Calculated properties

When a B₃LaMgO₇(110) slab (Cmme) (outermost layer a half layer of BO, subsurface O) is calculated with r2SCAN meta-GGA, the filled surface states above valence top is 0.99 eV, the empty surface states below conduction bottom is 0.11 eV and the tensile surface stress averaged over directions is 0.3 N/m. When AuLa₄LiO₈ (Cmmm) (at 300 kelvin) is calculated with r2SCAN meta-GGA, the cubic forces at classical thermal displacements percent of harmonic is 16, the four phonon percent of heat carrying phonons scattering is 11 and the tunnelling percent of conductivity is 9. When AsBaBrMg (P4/nmm) is calculated with DFT-LDA, the lowest optical phonon at the zone centre (negative if imaginary) is 51.07 cm⁻¹. When a B₂Ba₂NiO₆(010) slab (C2/m) (7.9 Å thick film) is calculated with r2SCAN meta-GGA, the surface electron affinity is 3.39 eV. We ran derived from r²SCAN and from AFQMC on cohesion (with the RPA's size correction) on CaO₃ (Aea2) and found that its cohesive energy per volume by AFQMC is 0.336 eV/Å³. We ran r²SCAN+rVV10 on F-43m AlSb(110) on Pnnm PtO2(010) and found that its work of separation is 3.70 J/m², its shortest distance across is 1.77 Å and its interface dipole is -2.07 eV. We ran r2SCAN meta-GGA on O₆PtSn₂ (P4₂/mnm) (temperature: 300) and found that its lattice thermal conductivity in its best direction at 300 K by the Boltzmann equation in r2SCAN is 46.34 W/(m K), its mean lattice thermal conductivity with one isotope of each element at 300 K by the Boltzmann equation in r2SCAN is 36.73 W/(m K), its share of the heat-carrying phonons' scattering that is by four-phonon collisions at 300 K by the Boltzmann equation in r2SCAN is 5.8 %, its free path beyond which half of the heat is carried at 300 K by the Boltzmann equation in r2SCAN is 102.4 nm, its lattice thermal conductivity along a at 300 K by the Boltzmann equation in r2SCAN is 29.78 W/(m K) and its lattice thermal conductivity along b at 300 K by the Boltzmann equation in r2SCAN is 29.78 W/(m K). We ran r2SCAN meta-GGA on In₂Ti₅W₃ (P6₃/mmc) and found that its density is 9.28 g/cm³, its energy above competing phases is 209 meV/atom, its cohesive energy is 5.19 eV/atom and its states at Fermi level is 0.88 per eV per atom. When Pd₂Pt₉Ti (P4/mmm) is calculated with r2SCAN meta-GGA, the resistivity times mean free path along worst axis is 13.3 ×10⁻¹⁶ Ω m². When F-43m LiAlGe(110) on P4/nmm ThOSe(001) is calculated with r²SCAN+rVV10, the work of separation is 0.68 J/m², the shortest distance across is 2.41 Å and the interface dipole is -0.97 eV. We ran DD-RSH-CAM on interstitial H in BaWO4 (P21/c) and found that its transition level above valence band (+1/0) is 4.61 eV, its transition level below conduction band (+1/0) is 1.93 eV, its transition level above valence band (0/-1) is 5.95 eV and its transition level below conduction band (0/-1) is 0.59 eV. When AlPd₆Ti (P4/mmm) is calculated with r2SCAN meta-GGA, the permittivity at 633 nm (ε1) is 5.9 and the permittivity at 633 nm (ε2) is 46. When I₄O₁₂Sn (P1̄) is calculated with r²SCAN+rVV10, the elastic constant (C11) is 63.5 GPa, the elastic constant (C12) is 33.9 GPa, the elastic constant (C13) is 25.2 GPa, the elastic constant (C22) is 51.1 GPa, the elastic constant (C23) is 35.4 GPa and the elastic constant (C33) is 90.2 GPa. We ran DFT (PBEsol) on Ca₃GeSiSr (P1) and found that its volume is 28.2 Å³ per atom. We ran r²SCAN + spin-orbit coupling on conduction electrons in Ca₂InO₆V (P2₁/c) and found that its Seebeck coefficient at 900 K (doping 1e+18 per cm³) is -870 μV/K, its Seebeck coefficient at 900 K (doping 1e+19 per cm³) is -672 μV/K, its Seebeck coefficient at 900 K (doping 1e+20 per cm³) is -474 μV/K and its Seebeck coefficient at 900 K (doping 1e+21 per cm³) is -278 μV/K. We ran r²SCAN+rVV10 on Cs₂Hf₅O₁₂Rb₂ (P3̄) and found that its density is 7.47 g/cm³ and its cohesive energy is 6.55 eV/atom. We ran r2SCAN meta-GGA on BiGe₂La₄ (I4̄2d) and found that its mean spins with what they induce (La) is 0.18 μB. When C₁₂H₈O₄N₂ (P1̄) is calculated with r²SCAN+rVV10, the energy above hull is 211 meV/atom, the cohesive energy is 5.40 eV/atom and the density is 1.72 g/cm³. We ran r²SCAN+rVV10 on BeCd₄Te₅ (R3m) and found that its bulk modulus is 44 GPa. We ran PBEsol+DMFT at 600 K on h-MnO₃Sc (double counting: following, bands: pbesol, kelvin: 600) and found that its magnetic ions' share of the states at the poorer edge of that gap is 62 %. We ran r²SCAN+rVV10 with HSE06 band edges on magnesium at the scandium position (Mg_Sc) in PSScSe₃ (P1̄) (remark: further charges may be stable) and found that its unpaired electrons (charge 0) is 1 and its unpaired electrons (charge -1) is 0.00. We ran r2SCAN meta-GGA on BaIn₉Ir₂ (P6/mmm) and found that its vibrational free energy (50 K) is 18 meV/atom, its vibrational free energy (100 K) is 10 meV/atom, its vibrational free energy (200 K) is -20 meV/atom, its vibrational free energy (298 K) is -62 meV/atom, its vibrational free energy (600 K) is -235 meV/atom and its vibrational free energy (1000 K) is -525 meV/atom. When Zn (0001) on a CuCrO₂ (112̄0) substrate is calculated with r²SCAN+rVV10 (remark: this method failed a lab check: work of separation), the work of separation is 1.17 J/m². When AsMgPd₄Pt (P4/mmm) is calculated with r2SCAN meta-GGA, the formation energy is -0.54 eV per atom.